barium scandium nickel phosphide (BaScNi4P4) (space group P4/mmm) by r2SCAN → energy above the convex hull 27 meV/atom, cohesive energy 4.76 eV atom⁻¹, density of states at the Fermi level 0.56 per eV per atom, band-structure Sommerfeld coefficient γ_band 13.3 mJ/(mol K²), ρ_calc 5.78 g/cm^3
La2Pd8P (space group Amm2) by r2SCAN → energy above the convex hull 0.0 meV/atom, cohesive energy 4.81 eV atom⁻¹, density of states at the Fermi level 0.39 per eV per atom, band-structure Sommerfeld coefficient γ_band 10.1 mJ/(mol K²), ρ_calc 9.47 g/cm^3
FeH2P2O7 (space group C2/c) by r2SCAN+U → vibrational entropy at 50 K 11 J/(mol K), vibrational entropy at 100 K 43 J/(mol K), vibrational entropy at 200 K 112 J/(mol K), vibrational entropy at 298 K 170 J/(mol K), vibrational entropy at 600 K 312 J/(mol K), vibrational entropy at 1000 K 440 J/(mol K)
FePd2Pt2 (space group I4/mmm) by r2SCAN → energy above the convex hull 8 meV/atom, cohesive energy 5.05 eV atom⁻¹, density of states at the Fermi level 0.81 per eV per atom, band-structure Sommerfeld coefficient γ_band 9.55 mJ/(mol K²), ρ_calc 14.98 g/cm^3, SOC-corrected formation energy -0.198 eV atom⁻¹
rubidium barium vanadium fluoride (Rb2BaV3F12) (space group C2/m) by r2SCAN+U → energy above the convex hull 21 meV/atom, density of states at the Fermi level 0.18 per eV per atom, band-structure Sommerfeld coefficient γ_band 7.6 mJ/(mol K²), ρ_calc 3.89 g/cm^3
CaMg6Al intermetallic (space group Amm2) by r2SCAN → energy above the convex hull 96 meV/atom, cohesive energy 1.99 eV atom⁻¹, density of states at the Fermi level 0.45 per eV per atom, band-structure Sommerfeld coefficient γ_band 8.40 mJ/(mol K²), ρ_calc 1.86 g/cm^3
Ru2Ni (space group C2/c) by PBEsol+DMFT → Sommerfeld parameter γ 10.380 mJ/(mol K²)
amorphous Ge48In11S25Se16 by r2SCAN+rVV10 (remark: a learned potential made the glass) → vibrational entropy (300 K) 4.45 k_B per atom, zero-point vibrational energy 30.4 meV/atom
barium magnesium tin selenide (BaMgSn2Se6) (space group C2/c) by PET-MAD, harmonic, on a structure that the potential relaxed and DFT didn't → upper-to-lower edge frequency ratio of the lowest phonon band gap (machine-learning potential, 1 if no gap) 1.14, zero-point energy from a machine-learned potential 24.5 meV/atom, MLIP vibrational entropy S_vib at 298 K 410 J/(mol K)
CrBaSe2F (space group P2_1/m) by r2SCAN → vibrational entropy at 50 K 22.5 J/(mol K), vibrational entropy at 100 K 64.0 J/(mol K), vibrational entropy at 200 K 129.5 J/(mol K), vibrational entropy at 298 K 174.5 J/(mol K), vibrational entropy at 600 K 258.5 J/(mol K), vibrational entropy at 1000 K 321.5 J/(mol K)
Fe2NiPt5 (space group Pbam) by r2SCAN → energy above the convex hull 7 meV/atom, cohesive energy 5.59 eV atom⁻¹, density of states at the Fermi level 0.58 per eV per atom, band-structure Sommerfeld coefficient γ_band 10.96 mJ/(mol K²), ρ_calc 16.82 g/cm^3, SOC-corrected formation energy -0.278 eV atom⁻¹
silver zirconium telluride (Ag3ZrTe4) (space group P-43m) by r2SCAN, harmonic → upper edge divided by lower edge of the lowest-frequency gap in the r2SCAN phonon spectrum (set to 1 without a gap) 1.2, zero-point energy (r2SCAN) 19.1 meV/atom, vibrational entropy S_vib at 298 K (r2SCAN) 382.4 J/(mol K)
V5Mo2Al2 intermetallic (space group P-1) by r2SCAN → energy above the convex hull 113 meV/atom, cohesive energy 4.79 eV atom⁻¹, density of states at the Fermi level 0.82 per eV per atom, band-structure Sommerfeld coefficient γ_band 17.46 mJ/(mol K²), ρ_calc 6.52 g/cm^3
Ti2Rh3Sn (space group P-3m1) by r2SCAN → energy above the convex hull 50 meV/atom, cohesive energy 5.57 eV atom⁻¹, density of states at the Fermi level 0.73 per eV per atom, band-structure Sommerfeld coefficient γ_band 10.38 mJ/(mol K²), ρ_calc 9.31 g/cm^3, SOC-corrected formation energy -0.746 eV atom⁻¹
TiCu2Zn intermetallic (space group Fm-3m) by r2SCAN → energy above the convex hull 0.0 meV/atom, cohesive energy 3.68 eV atom⁻¹, density of states at the Fermi level 0.39 per eV per atom, band-structure Sommerfeld coefficient γ_band 3.68 mJ/(mol K²), ρ_calc 7.64 g/cm^3
Co2HfSiB (space group I4mm) by r2SCAN → energy above the convex hull 68 meV/atom, cohesive energy 5.96 eV atom⁻¹, density of states at the Fermi level 0.46 per eV per atom, band-structure Sommerfeld coefficient γ_band 5.45 mJ/(mol K²), ρ_calc 9.68 g/cm^3, SOC-corrected formation energy -0.626 eV atom⁻¹
hafnium zirconium titanium nitride (Hf2ZrTiN2) (space group P2/m), superlattice with a 2 + 2 repeat by PBEsol+DMFT → Sommerfeld parameter γ 13.278 mJ/(mol K²)
V6O (space group P-31m), on the lattice of Fe6O by PBEsol+DMFT → Sommerfeld parameter γ 31.171 mJ/(mol K²)
Au2ZnSiTe4 (space group I-42m) by r2SCAN+rVV10 → energy above the convex hull 103 meV/atom, cohesive energy 3.11 eV atom⁻¹, density of states at the Fermi level 0.005 per eV per atom, band-structure Sommerfeld coefficient γ_band 0.088 mJ/(mol K²), ρ_calc 7.16 g/cm^3, SOC-corrected formation energy -0.081 eV atom⁻¹
manganese titanium selenide (Mn2TiSe4) (space group Cm) by r2SCAN → heat capacity at constant volume (50 K) 60.9 J/(mol K), heat capacity at constant volume (100 K) 123.2 J/(mol K), heat capacity at constant volume (200 K) 158.2 J/(mol K), heat capacity at constant volume (298 K) 167.3 J/(mol K), heat capacity at constant volume (600 K) 172.9 J/(mol K), heat capacity at constant volume (1000 K) 173.6 J/(mol K)
CrAl2 intermetallic (space group P6/mmm) by PBEsol+DMFT → Sommerfeld parameter γ 9.969 mJ/(mol K²)
BaAg5In2 intermetallic (space group Immm) by r2SCAN → energy above the convex hull 89 meV/atom, cohesive energy 2.80 eV atom⁻¹, density of states at the Fermi level 0.42 per eV per atom, band-structure Sommerfeld coefficient γ_band 7.92 mJ/(mol K²), ρ_calc 7.89 g/cm^3
Sc2Cu2Sn (space group Cmmm) by r2SCAN → energy above the convex hull 43 meV/atom, cohesive energy 4.27 eV atom⁻¹, density of states at the Fermi level 0.80 per eV per atom, band-structure Sommerfeld coefficient γ_band 9.45 mJ/(mol K²), ρ_calc 6.13 g/cm^3, SOC-corrected formation energy -0.448 eV atom⁻¹
barium lanthanum palladium phosphide (BaLaPd2P2) (space group P-3m1), (0001)-plane biaxial strain: -3.6% by PBEsol+DMFT → Sommerfeld parameter γ 3.798 mJ/(mol K²)
CaAu6In (space group Pm-3) by r2SCAN → energy above the convex hull 93 meV/atom, cohesive energy 3.44 eV atom⁻¹, density of states at the Fermi level 0.28 per eV per atom, band-structure Sommerfeld coefficient γ_band 5.20 mJ/(mol K²), ρ_calc 14.19 g/cm^3, SOC-corrected formation energy -0.303 eV atom⁻¹
Ti2RhGa intermetallic (space group F-43m) by r2SCAN → energy above the convex hull 54 meV/atom, cohesive energy 5.06 eV atom⁻¹, density of states at the Fermi level 0.61 per eV per atom, band-structure Sommerfeld coefficient γ_band 5.76 mJ/(mol K²), ρ_calc 7.44 g/cm^3
Ti2MoNi intermetallic (space group P4/mmm) by PBEsol → wavenumber of the lowest-lying optical phonon at the Brillouin zone centre (negative if imaginary) 115.0 cm⁻¹, mean linear thermal expansivity at room temperature 8.388 ×10⁻⁶ K⁻¹, CTE perpendicular to c at room temperature 9.684 ×10⁻⁶ K⁻¹, linear thermal expansion coefficient parallel to the c axis at room temperature 5.794 ×10⁻⁶ K⁻¹, Grüneisen γ(300 K) 1.579, isobaric heat capacity at room temperature 96.48 J/(mol K)
LiCa2Pd3 intermetallic (space group R-3m) by r2SCAN → energy above the convex hull 0.0 meV/atom, cohesive energy 3.65 eV atom⁻¹, density of states at the Fermi level 0.38 per eV per atom, band-structure Sommerfeld coefficient γ_band 5.34 mJ/(mol K²), ρ_calc 6.04 g/cm^3
thallium magnesium rhodium fluoride (Tl2MgRh3F12) (space group R-3m) by r2SCAN → energy above the convex hull 51 meV/atom, cohesive energy 3.94 eV atom⁻¹, density of states at the Fermi level 0.25 per eV per atom, band-structure Sommerfeld coefficient γ_band 10.6 mJ/(mol K²), ρ_calc 5.65 g/cm^3, SOC-corrected formation energy -2.102 eV atom⁻¹
PtSe2O5 (space group C2/c) by r2SCAN+rVV10 → vibrational entropy at 50 K 20.8 J/(mol K), vibrational entropy at 100 K 55.2 J/(mol K), vibrational entropy at 200 K 120.0 J/(mol K), vibrational entropy at 298 K 173.6 J/(mol K), vibrational entropy at 600 K 292.0 J/(mol K), vibrational entropy at 1000 K 388.0 J/(mol K)
strontium ruthenium oxide (SrRu2O6) (space group P-31m) by PBEsol+DMFT → Sommerfeld parameter γ 9.639 mJ/(mol K²)
sodium strontium calcium fluoride (Na2SrCaF8) (space group Imm2) by r2SCAN → energy above the convex hull 83 meV/atom, cohesive energy 4.12 eV atom⁻¹, density of states at the Fermi level 0.19 per eV per atom, band-structure Sommerfeld coefficient γ_band 5.3 mJ/(mol K²), ρ_calc 3.22 g/cm^3